Within HSE06+SOC, holes in KAs4O6(N3) in P6/mmm is found to have a Seebeck coefficient at 300 K (doping 1e+18 per cm³) of 685 μV/K, a Seebeck coefficient at 300 K (doping 1e+19 per cm³) of 487 μV/K, a Seebeck coefficient at 300 K (doping 1e+20 per cm³) of 291 μV/K and a Seebeck coefficient at 300 K (doping 1e+21 per cm³) of 107 μV/K.
Within r2SCAN+U, the manganese fluorosilicate (01-12) surface in R-3, rhombohedral (F-terminated, with 2 F beneath) is found to have an empty surface states below conduction bottom of 0.14 eV and a tensile surface stress averaged over directions of 0.5 N/m.
the Pr2CuSi (100) surface in P21/m, monoclinic was studied in r2SCAN, where its work function equals 2.69 eV.
Within vdW-DF3-opt2, the (010) surface of YBiO4 in C2/c (16.6 Å film) (remark: doubtful: it includes the strain energy of another functional's geometry) is found to have a surface energy of 1.45 J/m².
Within r2SCAN, Au2Ga2Bi in I4/mmm, tetragonal is found to have an interband ε2 (0.5 eV) of 54, an interband ε2 (0.75 eV) of 79, an interband ε2 (1 eV) of 60, an interband ε2 (1.25 eV) of 46, an interband ε2 (1.5 eV) of 35 and an interband ε2 (2 eV) of 22.
The (110) surface of MnFe2Co3 in P4/mmm was studied in r2SCAN, where its surface energy equals 2.71 J/m².
A Ga-on-Nb antisite defect (Ga_Nb) in gallium niobate in C2/m, monoclinic was studied in r2SCAN with HSE06 band edges, where its transition level above valence band (-1/-2) equals 2.40 eV and its transition level below conduction band (-1/-2) equals 2.72 eV.
Within r2SCAN, Y2Au3Si in Fmmm, orthorhombic is found to have a field gradient Vzz (Si) of 1.24 ×10²¹ V/m² and a field gradient's asymmetry (Si) of 0.17.
Within WC, Mo2Ru3Ag2Rh in Amm2, orthorhombic is found to have a density of states within about 0.2 eV of the Fermi level of 0.732 states/eV per atom.
CeVO4Cl in C2/m, monoclinic was studied in r2SCAN, where its vibrational free energy (50 K) equals 60 meV/atom, its vibrational free energy (100 K) equals 57 meV/atom, its vibrational free energy (200 K) equals 45 meV/atom, its vibrational free energy (298 K) equals 24 meV/atom, its vibrational free energy (600 K) equals -78 meV/atom and its vibrational free energy (1000 K) equals -268 meV/atom.
Within r2SCAN+U+rVV10, NiTa2F12 in P-1, triclinic is found to have a volume of 12.9 Å³ per atom.
YCo4B4 in P42/nmc was studied in r2SCAN, where its log moment slope with log volume equals 2.50 and its hydrostatic bulk modulus equals 233 GPa.